Simulation summary

* TlAu$_{2}$Sb in Pm: PBEsol unit cell volume 88.89 Å³, number of formula units Z 1